Calculated properties

Bi5Si3 (Pm-3m) by PET-OMat-S (machine-learned potential) (remark: doubtful: the cell and its end members may not have kept one structure) => alloy formation energy referenced to the Pm-3m phases of silicon and bismuth 280.4 meV per atom